First-principles data

Q: What does r2SCAN+rVV10 give for the (100) surface plane of Tl2Cu2Hf3Se8 in C2/m, No. 12 (outermost layer Se, subsurface Tl)?
A: The E_surf is 0.52 J/m².